Computed values

Rb3ZnCl5 (rubidium zinc chloride) [No. 225] by r2SCAN+rVV10 → net magnetic moment 0.00 μB/formula unit
CaZrNbN3 (calcium zirconium niobium nitride) [No. 156] by DFT (r2SCAN) → net moment 0.00 μB/formula unit
Gd2SeP [R-3m] by DFT-PBEsol → total magnetic moment per formula unit 0.00 μB
S3 Sb1 Sc1 [No. 148] by r2SCAN+rVV10 → magnetic moment per formula unit 0.00 μB